PBEsol+DMFT gives α-bismuth ferrite (under +5.4% shear between [11̄00] and [112̄0]) a largest screened d-shell local moment in the paramagnetic phase of 4.685 Bohr magnetons and a largest equal-time local magnetic moment of any d shell of 4.714 Bohr magnetons.
PBEsol+DMFT gives the Nb-Rh-Ni compound NbRhNi (Amm2) a largest screened d-shell local moment in the paramagnetic phase of 0.095 Bohr magnetons and a largest equal-time local magnetic moment of any d shell of 1.739 Bohr magnetons.
PBEsol+DMFT gives the Rh-Co compound RhCo₆ (C2/m) a largest screened d-shell local moment in the paramagnetic phase of 0.722 Bohr magnetons, a largest equal-time local magnetic moment of any d shell of 1.620 Bohr magnetons and a mass enhancement m*/m of 2.095.
PBEsol+DMFT gives the chromium tungsten nitride CrWN₂ (Cm) (-1.5% isotropic strain within the (001) plane) a largest screened d-shell local moment in the paramagnetic phase of 2.062 Bohr magnetons and a largest equal-time local magnetic moment of any d shell of 2.612 Bohr magnetons.
PBEsol+DMFT predicts that a neutral Ru vacancy in RuCoAl (F-43m) (24-atom cell) has a largest screened d-shell local moment in the paramagnetic phase of 0.924 Bohr magnetons and a largest equal-time local magnetic moment of any d shell of 1.703 Bohr magnetons.
PBEsol+DMFT gives the Co-Ag-Cu compound CoAgCu₃ (R3m) a largest screened d-shell local moment in the paramagnetic phase of 1.317 Bohr magnetons, a largest equal-time local magnetic moment of any d shell of 1.767 Bohr magnetons and a mass enhancement m*/m of 3.711.
PBEsol+DMFT predicts that the iron platinum boride FePt₃B₄ (Pmm2) has a largest screened d-shell local moment in the paramagnetic phase of 0.660 Bohr magnetons, a largest equal-time local magnetic moment of any d shell of 1.826 Bohr magnetons and a mass enhancement m*/m of 1.640.
PBEsol+DMFT gives Fe5GaIn2 (P4/mmm) (at 10 GPa) a largest screened d-shell local moment in the paramagnetic phase of 2.584 Bohr magnetons and a largest equal-time local magnetic moment of any d shell of 2.781 Bohr magnetons.
PBEsol+DMFT gives RbMgCrCl6 (P312) a largest screened d-shell local moment in the paramagnetic phase of 3.059 Bohr magnetons and a largest equal-time local magnetic moment of any d shell of 3.213 Bohr magnetons.
PBEsol+DMFT predicts that the Mg-Mn-Ru compound MgMnRu₂ (R3̄m) has a largest screened d-shell local moment in the paramagnetic phase of 2.703 Bohr magnetons and a largest equal-time local magnetic moment of any d shell of 3.091 Bohr magnetons.
PBEsol+DMFT predicts that the iron scandium silicide FeSc₂Si₂ (P4/mbm) has a largest screened d-shell local moment in the paramagnetic phase of 0.825 Bohr magnetons, a largest equal-time local magnetic moment of any d shell of 1.903 Bohr magnetons and a mass enhancement m*/m of 1.706.
PBEsol+DMFT gives the Pt-Rh compound Pt₃Rh (P6̄m2) a largest screened d-shell local moment in the paramagnetic phase of 0.284 Bohr magnetons, a largest equal-time local magnetic moment of any d shell of 1.323 Bohr magnetons and a mass enhancement m*/m of 1.118.
PBEsol+DMFT predicts that the Ta-Nb compound Ta₅Nb₂ (I4/mmm) has a largest screened d-shell local moment in the paramagnetic phase of 0.158 Bohr magnetons, a largest equal-time local magnetic moment of any d shell of 1.739 Bohr magnetons and a mass enhancement m*/m of 1.035.
PBEsol+DMFT predicts that Hf2FeIr3 (Cmmm) (+0.75% uniaxial strain along [001]) has a largest screened d-shell local moment in the paramagnetic phase of 1.801 Bohr magnetons and a largest equal-time local magnetic moment of any d shell of 2.310 Bohr magnetons.
PBEsol+DMFT predicts that the Sc-Ni-Ag compound Sc₃Ni₂Ag (P4/mmm) (-1.2% isotropic strain within the (100) plane) has a largest screened d-shell local moment in the paramagnetic phase of 0.062 Bohr magnetons, a largest equal-time local magnetic moment of any d shell of 1.013 Bohr magnetons and a mass enhancement m*/m of 1.101.
PBEsol+DMFT predicts that barium cuprate (Cmmm) has a largest screened d-shell local moment in the paramagnetic phase of 0.789 Bohr magnetons and a largest equal-time local magnetic moment of any d shell of 0.919 Bohr magnetons.
PBEsol+DMFT gives the barium nickel platinum sulfide Ba₂NiPtS₆ (P3m1) a largest screened d-shell local moment in the paramagnetic phase of 0.000 Bohr magnetons and a largest equal-time local magnetic moment of any d shell of 1.094 Bohr magnetons.
PBEsol+DMFT predicts that MoWS₂Se₂ (Cm) has a largest screened d-shell local moment in the paramagnetic phase of 0.000 Bohr magnetons and a largest equal-time local magnetic moment of any d shell of 1.734 Bohr magnetons.
PBEsol+DMFT predicts that the titanium manganese selenide TiMnSe₄ (C2/m) has a largest screened d-shell local moment in the paramagnetic phase of 3.129 Bohr magnetons and a largest equal-time local magnetic moment of any d shell of 3.368 Bohr magnetons.
PBEsol+DMFT gives the Pd-Sn compound PdSn₂ (Fm3̄m) a largest screened d-shell local moment in the paramagnetic phase of 0.014 Bohr magnetons, a largest equal-time local magnetic moment of any d shell of 0.710 Bohr magnetons and a mass enhancement m*/m of 1.007.
PBEsol+DMFT gives the Mo-Pt compound MoPt₅ (P2/m) a largest screened d-shell local moment in the paramagnetic phase of 0.317 Bohr magnetons, a largest equal-time local magnetic moment of any d shell of 1.824 Bohr magnetons and a mass enhancement m*/m of 1.077.
PBEsol+DMFT gives LaCoH6 (R-3m) a largest screened d-shell local moment in the paramagnetic phase of 0.000 Bohr magnetons and a largest equal-time local magnetic moment of any d shell of 1.205 Bohr magnetons.
PBEsol+DMFT predicts that Hf2MnSe4 (C2/m) has a largest screened d-shell local moment in the paramagnetic phase of 3.952 Bohr magnetons and a largest equal-time local magnetic moment of any d shell of 4.024 Bohr magnetons.
PBEsol+DMFT predicts that Pd2AgSb (P4/mmm) has a largest screened d-shell local moment in the paramagnetic phase of 0.009 Bohr magnetons, a largest equal-time local magnetic moment of any d shell of 0.636 Bohr magnetons and a mass enhancement m*/m of 1.016.